According to PBEsol, TaMn2AlB4 [Pmmm] (remark: another spin order may be lower) has a total spin moment per formula unit of 1.76 μB.
At the PBEsol level, Nb3C2Se [P63/mmc] shows a total spin moment per formula unit of 0.00 μB.
According to BEEF-vdW, delafossite CuFeO2 [R-3m] (remark: other calculations of this phase find no net moment) has a magnetic moment of 4.83 μB/formula unit.
At the r²SCAN+U+rVV10 level, Cs2TiVCl6 [P-3m1] shows a total magnetic moment of 0.00 μB/formula unit.
At the r²SCAN+rVV10 level, HfVSn2O8 [Immm] (remark: another spin order may be lower) shows a magnetic moment of 1.00 μB per formula unit.
According to r²SCAN+rVV10, melonite (nickel ditelluride) has a total spin moment per formula unit of 0.00 μB.
At the r2SCAN level, ZnAl2SnSb4 [I-4] shows a magnetic moment of 0.00 μB/formula unit.
According to r2SCAN, Sr3Ir4Pb13 [Pm-3n] has a magnetic moment per formula unit of 0.00 μB.
At the r2SCAN level, Cr3Ni [Pm-3n] shows a magnetic moment of 0.00 μB/formula unit.
According to optB86b-vdW, ε-gallium selenide has a total spin moment of 0.00 μB per formula unit.
At the r²SCAN+rVV10 level, Se2Br [Cm] shows a magnetic moment per formula unit of 0.00 μB.
At the r2SCAN level, HfCrC [P-62m] shows a total magnetic moment of 1.48 μB/formula unit.
According to r2SCAN, Lu3InO [Pm-3m] has a magnetic moment of 0.00 μB per formula unit.
At the SCAN level, L10 PtMn shows a total magnetic moment of 0.00 μB/formula unit.
According to r2SCAN, Mg5ZnSn6Sb12 [I-4] has a total magnetic moment per formula unit of 0.00 μB.
At the r2SCAN level, TiVMn [Imma] shows a magnetic moment per formula unit of 0.27 μB.
At the revTPSS level, Y2ScNi [Pnma] shows a total magnetic moment of 0.00 μB/formula unit.
According to HSE06, LiMo2O4 [Imm2] has a total spin moment per formula unit of 1.00 μB.
At the r2SCAN level, CrIr2Ag [C2/m] shows a magnetic moment of 0.00 μB per formula unit.
According to r2SCAN, Tm2AgIn [P4/mmm] (remark: 4f moments left out) has a total moment μ_tot of 0.00 μB per formula unit.
At the r²SCAN+U level, NiTi3O8 [Cmmm] shows a total spin moment of 0.00 μB per formula unit.
According to PBE+U, K2Cr8O17 [C2/m] (remark: another spin order may be lower) has a total magnetic moment of 16.01 μB per formula unit.
At the PBEsol level, Fe2MnNi [P4/mmm] (remark: doubtful) shows a total spin moment of 3.14 μB per formula unit.
According to r²SCAN+U, NaCoMnCl6 [C2/c] has a total magnetic moment of 4.00 μB per formula unit.
According to MGGAC, Ni8AgAu [P2/m] (remark: another spin order may be lower) has a net magnetic moment of 5.97 μB per formula unit.
At the PBEsol level, LiMn3C [Pm-3m] (remark: other calculations of this phase find no net moment) shows a total spin moment of 5.98 μB per formula unit.
At the r2SCAN level, AgCuAl2Te4 [I-4] shows a magnetic moment per formula unit of 0.00 μB.
At the r2SCAN level, Cs3MnO3 [P-1] shows a total moment μ_tot of 0.00 μB per formula unit.
According to r2SCAN, La2Mn3IrSi4 [P-4m2] has a net magnetic moment of 3.59 μB per formula unit.
At the PBEsol level, CsCu3Se3 [Pm-3n] shows a net magnetisation per formula unit of 0.00 μB.
At the r2SCAN level, Sc8RuAg2 [C2/m] shows a net moment of 0.00 μB/formula unit.
According to r2SCAN, bismuth ruthenate [Fd-3m] has a magnetic moment per formula unit of 0.00 μB.